Calculated properties

At the DFT (r2SCAN) level, monoclinic Ca$_{2}$AgReO$_{6}$ [#14] shows a net magnetic moment of 0.00 μB per formula unit.